DFT results

Within r²SCAN, Ag$_2$Au$_4$In$_3$ intermetallic in C2/m is found to have an indium 5p occupation number per atom of 2.3 and an E$_F$-referenced center of mass of the occupied In 5p partial DOS of -3.72 eV.
barium iron niobium oxide (Ba$_3$Fe$_2$NbO$_9$) in P-3m1 was studied in r2SCAN+U, where its barium 5p occupation number per atom equals 5.9, its E$_F$-referenced center of mass of the occupied Ba 5p partial DOS equals -10.74 eV, its iron 3d occupation number per atom equals 5.6, its E$_F$-referenced center of mass of the occupied Fe 3d partial DOS equals -6.31 eV, its niobium 4d occupation number per atom equals 2.6 and its E$_F$-referenced center of mass of the occupied Nb 4d partial DOS equals -4.12 eV.